Calculated properties

| Crystal | Symmetry | Functional | Distance from Sc to its farthest first-shell neighbor [Å] |
|---|---|---|---|
| Sc₂NiAs | No. 38 | r2SCAN meta-GGA | 2.938 |